Computed values

Formula, Symmetry, Case, Method, Result
orthorhombic LiAgPd2F8, No. 65, -, r2SCAN, energy separation to the next valence band of the same spin 0.04 eV
cubic RbBr(100) grown on triclinic Ca2V2O7(100), -, -, r2SCAN+rVV10 with HSE06 band edges, VBO (RbBr relative to Ca2V2O7) 0.859 eV; CBO (RbBr relative to Ca2V2O7) 1.71 eV
tetragonal Cu8SnGe, No. 89, -0.5% uniaxial strain along [110], r2SCAN+SOC, DOS within ~0.2 eV of EF 0.239 states/eV per atom; energy relative to the unstrained structure 0.128 meV/atom; uniaxial tensile stress (negative in compression) -0.560 GPa
orthorhombic indium orthophosphate, No. 62, at 600 K, r2SCAN, median phonon mean free path for heat conduction 11 nm; median vg (heat carriers) 2.9 km/s; median lifetime of heat-carrying phonons 3.3 ps